Simulation summary

r²SCAN gives Co5Pt7 in Cm a volume of the conventional unit cell (Z = 2) of 330.0 Å³.
r²SCAN predicts that Pt9CdIn2 in P-3m1 has a volume of the unit cell of 193.6 Å³ and a number of formula units Z of 1.
GGA-PBE gives spinel ZnAl2S4 a unit cell volume (Z = 8) of 1028 Å³ and a volume per atom of 18.36 Å³.
HSE gives CoPd3 in P4/mmm a volume of the conventional unit cell (Z = 1) of 58.21 Å³ and a volume per atom of 14.55 Å³.
r²SCAN predicts that SnSi2 in I4/mmm has a unit cell volume of 117.8 Å³, a number of atoms in the cell of 6 and a volume per atom of 19.63 Å³.
r²SCAN+D4 gives C4H2O2SCl2 in C2/c a conventional cell volume (44 atoms) of 659.6 Å³ and a volume per atom of 14.99 Å³.
DFT-LDA gives Cd2SSe in P4/mmm a unit-cell volume of 81.92 Å³ and a number of atoms in the cell of 4.
r²SCAN predicts that D022 VPt3 in I4/mmm has a unit-cell volume of 118.1 Å³ and a number of atoms in the cell of 8.